Calculations on CoNi2Cu (P4/mmm) with HSE06 yield a net moment of 3.41 μB per formula unit.
Calculations on ZrNbFe3Co (R3m) with mBEEF (remark: not the ground state; doubtful) yield a net magnetic moment of 4.72 μB per formula unit.
Calculations on monoclinic Cs$_{2}$Al$_{2}$O$_{3}$(O$_{2}$) (Cm) with r2SCAN+rVV10 yield a total spin moment per formula unit of 0.00 μB.
With r²SCAN, we obtain for monoclinic LuMo(PO$_{4}$)$_{3}$ (P2$_{1}$/c) a magnetic moment per formula unit of 0.00 μB.
With r2SCAN+rVV10, we obtain for orthorhombic rubidium tetrathiotungstate (Pnma) a magnetic moment of 0.00 μB per formula unit.
With r2SCAN+rVV10, we obtain for double perovskite Ca$_{2}$ZnWO$_{6}$ a total spin moment per formula unit of 0.00 μB.
Calculations on rhombohedral lead titanate (R$\bar{3}$) with r2SCANh yield a net moment of 0.00 μB per formula unit.
Calculations on Ni2O(SO4) (C2/m) with r²SCAN yield a magnetic moment of 0.00 μB/formula unit.
With revTPSS, we obtain for hexagonal iron tin silicide Fe$_{2}$SnSi (P$\bar{6}$m2) (remark: another spin order may be lower) a magnetic moment of 2.84 μB per formula unit.
With HSEsol, we obtain for cubic Heusler Ni$_{2}$MnGa a magnetic moment of 5.98 μB per formula unit.
Calculations on tetragonal cesium lithium ruthenium phosphide Cs$_{4}$Li$_{2}$RuP$_{4}$ (P$\bar{4}$2m) with r²SCAN yield a total magnetic moment of 0.00 μB/formula unit.
Calculations on cubic Ti-Ta-Mn compound TiTa$_{2}$Mn (F$\bar{4}$3m) with r²SCAN yield a total magnetic moment of 0.00 μB per formula unit.
Calculations on Mn2RhCoGe2 (P-6m2) with LDA (remark: another spin order may be lower) yield a net moment per formula unit of 5.54 μB.
With r²SCAN, we obtain for K2Cu2NiO4 (C2/m) a total magnetic moment per formula unit of 0.00 μB.
With r²SCAN, we obtain for HfIrIn (P-62m) a total spin moment of 0.07 μB per formula unit.
Calculations on rhombohedral CaHf$_{5}$TiTaCo$_{7}$Sb$_{8}$ (R3m) with PBEsol yield a magnetic moment of 0.00 μB/formula unit.